DFT results

tetragonal Zr₃Ca₄O₁₀ in I4/mmm (at 2 GPa) was studied in DFT (PBEsol), where its cell volume per atom equals 14 Å³/atom.
VWAl in Cmcm was studied in r2SCAN meta-GGA, where its small-sphere absorption in water over the 400–700 nm range equals 11 μm²/μm³ and its small-sphere absorption in water over the 700–1350 nm range equals 4.5 μm²/μm³.
Pb2ScBiO6 in R-3 was studied in TASK, where its conduction-band effective mass equals 0.57 m0.
Within r2SCAN meta-GGA, orthorhombic IrUGe₂ in Immm is found to have an elastic modulus c44 of 78.4 GPa, an elastic modulus c55 of 44.1 GPa and an elastic modulus c66 of 50.6 GPa.
Cs2LiVO4 in Cmc21 was studied in r2SCAN meta-GGA, where its electron effective mass along [001] equals 5.4 m0, its electron effective mass m_e* along the a direction equals 11 m0 and its b-axis electron effective mass equals 14 m0.
orthorhombic CmRhIr in Imma was studied in r2SCAN meta-GGA, where its number of electrons in occupied 6d states per curium atom equals 2.2, its occupied Cm 6d band center relative to the Fermi level equals -2.97 eV, its number of electrons in occupied 5f states per curium atom equals 7.1, its occupied Cm 5f band center relative to the Fermi level equals -3.21 eV, its Rh 4d electron count per atom (filled states) equals 8.2 and its centroid of the occupied Rh 4d PDOS (E_F = 0) equals -2.59 eV.
LiYCu2P2 in P-3m1 was studied in HSE06 + spin-orbit coupling, where its Seebeck coefficient at zero doping and T = 300 K equals -13 uV/K, its Seebeck coefficient at zero doping and T = 600 K equals -20 uV/K and its Seebeck coefficient at zero doping and T = 900 K equals -22 uV/K.
monoclinic SnTe₂S₆(401̄) in C2/m (terminated by S over Te) was studied in r2SCAN+rVV10, where its Δz of surface S (positive away from the slab center) equals -0.01 Å.
Within r2SCAN meta-GGA, stannite Cu2ZnGeS4 in I-42m is found to have a hole Fröhlich polaron binding energy of 17 meV and an electron Fröhlich polaron binding energy of 8 meV.
Within r2SCAN+rVV10, triclinic C₁₃H₁₄N₂O₃S in P1̄ is found to have a theoretical VBM–CBM gap of 2.6 eV.
Within DFT (PBEsol), trigonal Hf₂NaN₃ in P3̄m1 (-0.5% biaxial strain in the (0001) plane) is found to have a cell volume per atom of 12 Å³/atom.
rhombohedral SnRaF₆ in R3̄ was studied in r2SCAN meta-GGA, where its conduction-band effective mass equals 0.56 m0.
Holes in cubic ordered Ga₀.₂₅Al₀.₇₅As in P4̄3m was studied in HSE06 + spin-orbit coupling, where its maximum PF/τ at 300 K with a Seebeck coefficient of at least 100 μV/K in magnitude equals 8.2 ×10¹⁰ W/(m K² s) and its maximum PF/τ at 600 K with a Seebeck coefficient of at least 100 μV/K in magnitude equals 33 ×10¹⁰ W/(m K² s).
Within r2SCAN+rVV10 shifted to the HSE06 gap, monoclinic PaGa₂PbBr₈ in P2/m is found to have a RI (long-wavelength limit) of 1.97, an optical permittivity ε_opt of 3.89, a RI at 589 nm of 2.03, a birefringence in the long-wavelength limit of 0.116, a birefringence (λ = 589 nm) of 0.132 and an Abbe number of 22.
Within r2SCAN meta-GGA, hexagonal Ga₂In₇Ni₉ in P6/mmm is found to have a formation energy from the elements of -0.3 eV per atom.
Within r2SCAN+rVV10, Cm InGa3N4(010) [wurtzite (11-20)] on P63/mmc K3As(10-10) is found to have an ideal work of separation of 1.00 J m⁻², a smallest cross-interface atomic separation of 2.64 Å and an interface dipole of 1.88 eV.
Within r2SCAN+rVV10, hexagonal GaPtZr in P6₃/mmc is found to have a cell volume per atom of 17 Å³/atom.
cubic Zn₄ZrSc in F4̄3m was studied in r2SCAN meta-GGA, where its electric field gradient (EFG) V_zz at scandium nuclei equals 0.00 ×10²¹ V/m², its electric field gradient (EFG) V_zz at zirconium nuclei equals 0.00 ×10²¹ V/m², its electric field gradient (EFG) V_zz at zinc nuclei equals 3.42 ×10²¹ V/m², its EFG asymmetry (Zn) equals 0.00, its size of the Zn NMR quadrupolar coupling C_Q equals 10.1 MHz and its highest nuclear quadrupole resonance frequency of zinc equals 3.02 MHz.
Within N12, CuBC4N4 in P-43m (-2.4% biaxial strain in the (111) plane) is found to have a lowest Γ-point phonon frequency excluding acoustic modes (imaginary reported as negative) of 78.72 1/cm, a relative permittivity ε_r (electronic contribution, averaged over directions) of 2.993, a directionally averaged long-wavelength refractive index of 1.730 and an optical anisotropy Δn (n_e − n_o) of 0.026.
A random alloy of CuAlTe1.792Se0.208 in I-42d was studied in HSE06 hybrid DFT, where its E_c(k ≈ (0.06, 0, 1)) − E_VBM equals 2.31 eV and its E_g to the CB edge at the BZ-boundary k-point (0.5, 0.5, 0) equals 2.38 eV.
CrTaN2 in R3m was studied in r2SCAN meta-GGA, where its cell volume per atom equals 10 Å³/atom.
monoclinic PtTiSe₂Te₂ in Cm (on the lattice of ZrPtSe2Te2) was studied in mBEEF, where its density of states within about 0.2 eV of the Fermi energy equals 0.123 states/eV per atom.
rhombohedral Cu₄BeS₅ in R3m (-1% biaxial strain in the (11-20) plane) was studied in DFT (PBEsol), where its density of states within about 0.2 eV of the Fermi energy equals 0.626 states/eV per atom, its strain energy per atom equals 1.524 meV atom⁻¹ and its average of the two in-plane principal stresses (tension taken as positive) equals -1.313 GPa.
monoclinic Gd₂Si₄CN₆ in P2₁/c was studied in r2SCAN meta-GGA, where its electron DOS mass m_de equals 7.8 m0, its effective conduction band density of states (300 K) equals 5.5e+20 cm⁻³, its energy separation to the next conduction band of the same spin equals 0.00 eV, its valence-band hole effective mass equals 2.8 m0, its valence band DOS mass equals 4.2 m0 and its valence-band effective DOS at 300 K equals 2.2e+20 cm⁻³.